DFT results

When chromium phosphide (CrP<sub>2</sub>) (P6<sub>3</sub>/mmc) is calculated with DFT (PBEsol), the unit-cell volume is 84.10 Å³, the number of formula units Z is 2 and the volume per atom is 14.02 Å³.
When K4Nb2S11 (Pca21) is calculated with r2SCAN+rVV10, the unit cell volume is 1731 Å³ and the number of atoms in the cell is 68.
We ran HSE06 hybrid DFT on barium tin sulfide (Ba<sub>5</sub>SnS<sub>6</sub>) (C2/m) and found that its cell volume V is 756.2 Å³ and its number of formula units Z is 2.
We ran optB88-vdW on strontium calcium iridium germanide (SrCaIr<sub>4</sub>Ge<sub>4</sub>) (Cmmm) and found that its unit cell volume is 380.4 Å³ and its number of formula units Z is 2.
We ran HSE06 hybrid DFT on HgBe<sub>3</sub>Se<sub>3</sub>Te (P3m1) and found that its cell volume V is 175.6 Å³ and its number of formula units Z is 1.
When In2GaAlAs4 (P-4m2) is calculated with BEEF-vdW, the unit-cell volume is 215.6 Å³ and the number of atoms in the cell is 8.
When sodium nitride (Na<sub>2</sub>N) (Fmmm) is calculated with rev-vdW-DF2, the unit cell volume is 589.2 Å³ and the number of atoms in the cell is 24.
When BaAu2Ga (R-3m) is calculated with SCAN, the cell volume V (hexagonal axes, 12 atoms) is 300.9 Å³ and the volume per atom is 25.08 Å³.